Calculated properties

compound & theory & hole barrier from the first layer into the second [eV] & theoretical first layer's gap [eV] & theoretical second layer's gap [eV] \\
\hline
InP/Cd0.1875Mg0.8125Se heterojunction, coherently strained to (110)-oriented InP & HSE06 with spin–orbit coupling & 1.10 & 1.38 & 3.02 \\